Compound	Space group	Functional	Barrier to sliding [meV/Å²]	Barrier to sliding, at the harder gap if there are two [meV/Å²]
Au3F8	P21/c	r²SCAN+rVV10	20.54	20.54
1T-TiSeS	P3m1	optB86b-vdW	3.65	3.65
NbSc$_{6}$Te$_{7}$Br$_{7}$	No. 5	r²SCAN+D4	0.18	0.38
AlAsO3	P6322	r²SCAN+rVV10	2.42	2.42
La$_{4}$Si$_{2}$I	No. 166	r²SCAN+rVV10	6.26	6.26
Tl2S	P63/mmc	r²SCAN+rVV10	2.89	2.89
SnCs$_{6}$O	No. 12	r²SCAN	1.11	1.11
HfTaSe	P4/nmm	r²SCAN+D4	6.78	6.78
V$_{2}$MgF$_{12}$	No. 147	r²SCAN+U+rVV10	1.46	1.46
Mn$_{4}$Co$_{3}$O$_{14}$	No. 9	r²SCAN+U+rVV10	0.16	0.16